DFT results

1. HfZrN2 in Fdd2: PET-MAD-S 1.6 (machine-learned potential) unit-cell volume 753.9 Å³, number of formula units Z 16
2. rhombohedral BaAl2B2O7 in No. 155: DFT-r2SCAN unit-cell volume (hexagonal axes, 36 atoms) 493.2 Å³, volume per atom 13.70 Å³
3. TlMnOSe in P4/nmm: BEEF-vdW volume of the conventional unit cell 183.4 Å³, number of atoms in the cell 8
4. orthorhombic In3Te in No. 44: PET-OMAD-S (machine-learned potential) unit-cell volume 223.6 Å³, number of formula units Z 2
5. tetragonal AgZn2GaTe4 in No. 111: r²SCAN+rVV10 volume of the conventional unit cell (8 atoms) 233.0 Å³
6. body-centered tetragonal In: r²SCAN+rVV10 volume of the unit cell 51.54 Å³, number of atoms in the cell 2
7. trigonal AcAgTeO6 in No. 149: LAK unit-cell volume (Z = 1) 138.5 Å³
8. monoclinic InGa5Al2As8 in No. 5: DFT-HSE06 cell volume V 754.6 Å³, number of formula units Z 2